DFT results

DFT-r2SCAN run on Li2HfN2 [P-3m1] finished: volume of the unit cell (5 atoms) = 49.40 Å³
DFT-PBE run on LaYTi2O6 [P4/mmm] finished: cell volume = 120.5 Å³, number of atoms in the cell = 10